{"formula": "CaNi2Cu4", "sg": "I4/mmm", "xc": "r²SCAN", "permittivity at 633 nm (ε1)": -4.3, "permittivity at 633 nm (ε2)": 18}
{"formula": "La₅P₄Te", "sg": "Immm, No. 71", "xc": "r²SCAN+rVV10", "daylight through a 10 nm film [%]": 48, "width of hyperbolic range [eV]": 0.00, "mean interband ε2 from 800 to 2500 nm": 1.3}
{"formula": "glassy Nb₁₈Ta₁₀.₆O₇₁.₄", "xc": "r²SCAN+rVV10", "remark": "a learned potential made the glass", "mean coordination of the cations": 5.488, "mean bond length [Å]": 1.954, "formation energy [eV/atom]": -2.899}
{"formula": "C40 CrSi2", "sg": "P6222", "case": "Ru substituting for Si, 1 in 18", "xc": "r²SCAN+rVV10", "computed gap between filled and empty levels [eV]": 0.000}
{"formula": "AcCuF₆", "sg": "R-3m, No. 166", "xc": "r²SCAN", "formation energy [eV/atom]": -3.13}
{"formula": "Rb₃Ce₂ThS₆", "sg": "C2/m, No. 12", "xc": "r²SCAN+rVV10", "electrons per atom (filled shells, Th 5f)": 0.6, "band centre from the Fermi level (filled shells, Th 5f) [eV]": -3.70, "electrons per atom (filled shells, S 3p)": 4.8, "band centre from the Fermi level (filled shells, S 3p) [eV]": -4.18}
{"formula": "K2Sc2ZrS6", "sg": "C2/m", "xc": "r²SCAN+rVV10", "elastic constant (C46) [GPa]": 8.1}
{"formula": "La₃₁Pb", "sg": "Pm-3m, No. 221", "xc": "r²SCAN", "net magnetic moment [μB/atom]": 0.00}
{"formula": "glassy Ta₂₀.₆Bi₅.₂Si₄.₉O₆₉.₂", "xc": "r²SCAN+rVV10", "remark": "a learned potential made the glass", "harmonic heat capacity (100 K) [J/(g K)]": 0.134, "harmonic heat capacity (150 K) [J/(g K)]": 0.193, "harmonic heat capacity (200 K) [J/(g K)]": 0.238, "harmonic heat capacity (250 K) [J/(g K)]": 0.273, "harmonic heat capacity (300 K) [J/(g K)]": 0.300, "harmonic heat capacity (400 K) [J/(g K)]": 0.336}
{"formula": "Sc₃HfZr₂", "sg": "Pmmn, No. 59", "xc": "r²SCAN", "elastic constant (C44) [GPa]": 11.4, "elastic constant (C55) [GPa]": 51.3, "elastic constant (C66) [GPa]": 45.4}
{"formula": "Y3Co", "sg": "Pnma", "case": "(001) surface, 12.3 Å film", "xc": "r²SCAN", "mean distance to the nearest neighbour [Å]": 2.618, "distance between the film's outermost nuclei [Å]": 10.74, "shortest distance between two atoms [Å]": 2.481}
{"formula": "Ti₅Rh₆Zn", "sg": "Immm, No. 71", "xc": "r²SCAN", "states at the Fermi level [per eV per atom]": 0.80}